Calculated properties

1. monoclinic RbTlGeS3 [C2/m]: r2SCAN+rVV10 volume of the unit cell 678.5 Å³, number of atoms in the cell 24
2. Mg3Se2S [Cmc21]: MACE-MPA-0 (machine-learned potential) volume of the unit cell (Z = 4) 620.9 Å³